Nb4Mo3Pt (#47) was studied in PBEsol+DMFT, where its electronic heat capacity coefficient γ equals 13.208 mJ/(mol K²).